First-principles data

| compound | symmetry | system | theory | remark | result |
|---|---|---|---|---|---|
| monoclinic Mg4Si2O7(OH)2·H2O | Cm | - | derived from the RPA on the volume (on r²SCAN's orbitals) | - | density by the RPA 2.27 g/cm³ |
| CoCuAuNi2 | P4mm | - | DFT-LDA | - | density of states within about 0.2 eV of the Fermi level 1.006 states/eV per atom; spin polarisation near the Fermi level -55.11 %; largest spin moment on one atom 1.694 μB |
| tetragonal Sr4Pt4Si | P42/n | - | r2SCAN meta-GGA | - | colour CIELAB (L*) 75; colour CIELAB (a*) -4; colour CIELAB (b*) 7; colour CIELAB (C*) 8 |
| triclinic C11H12N2S | P-1 | - | r²SCAN+rVV10 | - | volume 9 Å³ per atom |
| rhombohedral Zr2Ru3Sb2 | R3m | - | HSE06 hybrid DFT | - | theoretical band gap 1.2 eV |
| hexagonal Bi2Cr3O8 | P63mc | - | r²SCAN+U | - | site moments (Cr) 2.25 μB |
| Cu2GaF6 | Pnnm | - | r2SCAN meta-GGA | - | energy above hull 73 meV/atom; cohesive energy 3.90 eV/atom; density 4.55 g/cm³ |
| tetragonal Cs2LiDyBr6 | P4/mmm | - | DFT (PBEsol) | - | density 4.598 g/cm³; mean distance to the nearest neighbour 2.962 Å; lattice constant a 7.716 Å; lattice constant c 5.549 Å; mean distance from Cs to its 12 nearest neighbours 3.880 Å |
| triclinic CoNiPd2 | P-1 | - | r2SCAN meta-GGA | - | quadrupole coupling size (Ni) 5.80 MHz; highest NQR line (Ni) 2.92 MHz |
| LaPtGeSi2 | I4mm | - | r2SCAN meta-GGA | - | elastic constant (C11) 183 GPa; elastic constant (C12) 85.1 GPa; elastic constant (C13) 76.7 GPa; elastic constant (C33) 196 GPa; elastic constant (C44) 58.9 GPa; elastic constant (C66) 59.5 GPa |
| trigonal CaPdTeO6 | P-31c | - | r2SCAN meta-GGA | - | static permittivity 10 |
| trigonal Ba6RhPdAu | P-31c | - | r2SCAN meta-GGA | - | field gradient Vzz (Pd) -1.54 ×10²¹ V/m²; field gradient's asymmetry (Pd) 0.00; quadrupole coupling size (Pd) 24.5 MHz; highest NQR line (Pd) 7.36 MHz |
| Nb2Pd9Zn | P4/mmm | neutral O interstitial, 24-atom cell, from the pure elements | r2SCAN meta-GGA | - | defect formation energy -0.6 eV |
| film of monoclinic Te2O5(10-1) on trigonal BaMg2Bi2(0001) | - | - | r²SCAN+rVV10 | - | work of separation 3.47 J/m²; shortest distance across 1.97 Å; interface dipole 2.45 eV |
| K2PrBr5 | Pnma | - | r²SCAN+rVV10 | 4f levels left out | energy above hull 0.0 meV/atom; density 4.07 g/cm³ |
| monoclinic K2Y2NpS6 | C2/m | - | r²SCAN+rVV10 | - | largest spin moment within a sphere 2.93 μB |
| Ag2BeSiS4 | I-4 | Si vacancy | r²SCAN with HSE06 band edges | further charges may be stable | unpaired electrons (charge +2) 0.00; unpaired electrons (charge +1) 1; unpaired electrons (charge 0) 0.00; unpaired electrons (charge -2) 2; unpaired electrons (charge -3) 1; unpaired electrons (charge -4) 0.00 |
| rhombohedral Si4GeSn3 | R3m | +1% (0001) biaxial strain | PET-OMAD-S (machine-learned potential) | - | energy relative to the unstrained cell 1.610 meV/atom; mean in-plane stress, positive in tension 1.028 GPa |
| orthorhombic Tb2Ni2Zn | Immm | (101) surface plane, Tb termination above 2 Ni | r2SCAN meta-GGA | - | work function 2.5 eV |
| orthorhombic AgPdInO4 | Imma | - | HSE06 hybrid DFT | - | theoretical least direct gap 1.54 eV; theoretical band gap with spin-orbit coupling 1.34 eV |
| lithium niobate-type ZnGeO3 | - | substitutional nitrogen impurity at the oxygen site (N_O) | r²SCAN with HSE06 band edges | - | unpaired electrons (charge +1) 2; unpaired electrons (charge 0) 1; unpaired electrons (charge -1) 0.00 |
| rhombohedral Ti2NP | R3m | - | MACE-MPA-0 (machine-learned potential) | - | volume 12 Å³ per atom |
| orthorhombic BaCu2SnSe4 | Ama2 | electrons in the conduction band | r²SCAN + SOC | The undoped crystal's own electrons and holes change the coefficient by 10 μV/K or more up to 10¹⁸ per cm³ at 900 K, and the second set's often at heavier doping and lower temperature too. Those values hang on the gap, and on giving electrons and holes the same relaxation time. r2SCAN usually makes a gap too narrow | Seebeck coefficient at 600 K (doping 1e+18 per cm³) -458 μV/K; Seebeck coefficient at 600 K (doping 1e+19 per cm³) -278 μV/K; Seebeck coefficient at 600 K (doping 1e+20 per cm³) -161 μV/K; Seebeck coefficient at 600 K (doping 1e+21 per cm³) -51 μV/K |
| Pm-3m Ti3AlN(110) on R-3m RbNdS2(10-14) | - | - | r²SCAN+rVV10 with HSE06 band edges | this method failed a lab check: a barrier's change between two metals on one substrate; 4f levels left out | electron barrier 0.617 eV; hole barrier 2.46 eV |
| double perovskite Ca2FeIrO6 | - | - | r2SCAN meta-GGA | - | density 6.23 g/cm³; energy above competing phases 6 meV/atom; cohesive energy 5.39 eV/atom |
| orthorhombic MoNi2Rh | Pnma | - | r2SCAN meta-GGA | - | elastic constant (C44) 66.9 GPa; elastic constant (C55) 88.4 GPa; elastic constant (C66) 88.3 GPa |
| tetragonal TaW6Al | P4/mmm | - | r2SCAN meta-GGA | - | lattice constant a 4.484 Å; lattice constant c 6.363 Å |
| tetragonal TiSi3 | I4/mmm | - | r2SCAN meta-GGA | - | energy of formation 0.0 eV per atom |
| orthorhombic ScAlSe3 | Pnma | - | r²SCAN+rVV10 | - | bulk modulus 35 GPa |
| cubic Zr3TiN | Pm-3m | - | WC | - | volume 18 Å³ per atom |
| monoclinic LaVO4 | - | T/K = 600 | r2SCAN meta-GGA | - | frequency below which heat is carried in 100 nm grains (50%) 60 cm-1; frequency below which heat is carried in 100 nm grains (90%) 402 cm-1 |
| AuAgCu2 | P4/mmm | - | r2SCAN meta-GGA | - | resistivity times mean free path, ρλ (in the basal plane) 8.826 10⁻¹⁶ Ω m²; resistivity times mean free path, ρλ (along c) 9.002 10⁻¹⁶ Ω m² |